| Crystal | Space group | Method | Volume of the conventional unit cell (Z = 4) [Å³] |
|---|---|---|---|
| V2FeCo5N2 | Fmmm, #69 | PBEsol | 406.1 |